Computed values

Task: estimate the HSE06 result for tetragonal PtCoTeO₆ [P4₂nm].
Answer: magnitude of the largest Co magnetic moment within atomic spheres 2.59 Bohr magnetons

Q: What does HSE06 give for monoclinic RhAg₂CaF₈ [P2/m]?
A: The magnitude of the largest Ag magnetic moment within atomic spheres is 0.31 Bohr magnetons and the magnitude of the largest F magnetic moment within atomic spheres is 0.10 Bohr magnetons.